First-principles data

Ca₃AsCl₃ (Pm3̄m) was studied in r²SCAN + SOC, where its valence split off energy equals 0.22 eV, its valence spin splitting equals 0.00 meV, its valence spin splitting coefficient α equals 0.00 eV Å, its conduction split off energy equals 0.001 eV and its conduction spin splitting equals 0.00 meV.

In₂AsP (P4̄m2) was studied in r²SCAN + SOC, where its valence split off energy equals 0.22 eV, its valence spin splitting equals 0.00 meV and its conduction spin splitting equals 0.00 meV.

MgHg₂Cd₂Se₅ (I4̄m2) was studied in r²SCAN + SOC, where its valence split off energy equals 0.25 eV, its valence spin splitting equals 2 meV, its valence spin splitting coefficient α equals 0.30 eV Å, its conduction spin splitting equals 0.00 meV and its conduction spin splitting coefficient α equals 0.08 eV Å.

Within r²SCAN + SOC, Ag6TaVS8 (P-4m2) is found to have a valence split off energy of 0.073 eV, a valence spin splitting of 0.00 meV and a conduction spin splitting of 0.00 meV.

BaAg₂O₂ (I4₁/amd) was studied in r²SCAN + SOC, where its valence split off energy equals 0.24 eV, its valence spin splitting equals 0.00 meV, its valence spin splitting coefficient α equals 0.00 eV Å, its conduction spin splitting equals 0.00 meV and its conduction spin splitting coefficient α equals 0.00 eV Å.